DFT results

According to PBEsol-1/2 on Te 5p, Si2 Te1 (Cmcm, #63) (shells: Te 5p) has a minimum direct gap minus fundamental gap (PBEsol-1/2 on Te 5p) of 0.01 eV.